formula & space group & functional & result \\
\hline
MoCu3 & P4/mmm & r²SCAN & unit cell volume (4 atoms) 50.05 Å³; volume per atom 12.51 Å³ \\
Cs2AgRuCl6 & P-3m1 & r2SCAN+rVV10 & unit cell volume 273.5 Å³; number of formula units Z 1 \\
GeGaSbSe & P3m1 & BEEF-vdW & unit cell volume 119.4 Å³; number of atoms in the cell 4 \\
D022 titanium trialuminide & - & GGA-PBEsol & unit cell volume (8 atoms) 124.5 Å³ \\